YCu3O4 (Pm-3n, cubic)
functional: r2SCAN+U
field gradient Vzz (Y): 0.00 ×10²¹ V/m²
field gradient Vzz (Cu): 5.21 ×10²¹ V/m²
field gradient's asymmetry (Cu): 0.00
quadrupole coupling size (Cu): 27.7 MHz
highest NQR line (Cu): 13.8 MHz
field gradient Vzz (O): -5.26 ×10²¹ V/m²

Ta2InB (P63/mmc, hexagonal)
functional: r2SCAN
permittivity at 633 nm (ε1): 5.4
permittivity at 633 nm (ε2): 17

Hf3Zr3FeSe2 (P31m), 2 + 2 superlattice
functional: PBEsol
energy of formation: -0.71 eV/atom

Na3Tl3HgCl8 (R-3m, rhombohedral)
functional: r2SCAN+rVV10
mean electron mass: 1.10 m_e

Ba4Po3S (Pm-3m)
functional: PET-MAD-S 1.6 (machine-learned potential)
remark: without LO-TO splitting
top optical phonon: 113 cm-1

fluorite-type CaF2, interstitial boron diffusion, +3 charge state
functional: HSE06
remark: 1 of the search's elastic bands or relaxations gave no result, which could hide a lower path
migration barrier (in all three dimensions): 0.85 eV

Ga5AlAs2Sb4 (Pm, monoclinic), neutral antimony vacancy defect (VSb) (site 3 of 4), vs. pure elements, 24 atoms/cell
functional: PET-MAD-S 1.6 (machine-learned potential)
defect formation energy: 3.27 eV

FePt4 (I4/m)
functional: r2SCAN
bulk modulus: 247 GPa

NdVO4 (I41/amd), electrons
functional: HSE06
highest power factor over relaxation time (300 K): 4.2 ×10¹⁰ W/(m K² s)
highest power factor over relaxation time (600 K): 11 ×10¹⁰ W/(m K² s)
highest power factor over relaxation time (900 K): 20 ×10¹⁰ W/(m K² s)

Y2FePtC (P4/mmm, tetragonal)
functional: r2SCAN
interband ε2 (0.5 eV): 43
interband ε2 (0.75 eV): 22
interband ε2 (1 eV): 21
interband ε2 (1.25 eV): 17
interband ε2 (1.5 eV): 17
interband ε2 (2 eV): 16

Cs4P2Se9 (C2/c)
functional: phonons at Γ and the response to a field (r2SCAN+rVV10)
static permittivity, as AMSET was given it: 7.2
polar phonon's effective energy: 10 meV

ZrCu2Zn9 (I41/amd, tetragonal)
functional: r2SCAN
calculated band gap: 0.00 eV